Calculated properties

## In₃AsSb₂ (P3m1, no. 156)
PET-OMAD-S (machine-learned potential) results
unit-cell volume (Z = 1): 194.6 Å³

## dicobalt boride (Co₂B) (I4/mcm, no. 140)
PET-OMat-S (machine-learned potential) results
unit-cell volume: 103.9 Å³
number of formula units Z: 4

## Cd2ZnO3 (P-3m1)
MACE-MPA-0 (machine-learned potential) results
volume of the unit cell: 74.36 Å³
number of atoms in the cell: 6
volume per atom: 12.39 Å³

## Ti5NbIr6 (Immm)
PBEsol results
volume of the unit cell: 353.3 Å³
number of formula units Z: 2

## CdCaH₂F₂ (Cmmm, no. 65)
PBE+D3(BJ) results
unit cell volume: 168.1 Å³
number of atoms in the cell: 12

## HoTi₃Sn (I4/mmm, no. 139)
r²SCAN results
conventional cell volume: 481.8 Å³
number of atoms in the cell: 20

## SrAg₂C₂O₆ (P3̄, no. 147)
r²SCAN+rVV10 results
unit cell volume (11 atoms): 152.7 Å³

## Ta₃PbC (Cmcm, no. 63)
r²SCAN+rVV10+SOC results
volume of the unit cell: 334.7 Å³
number of formula units Z: 4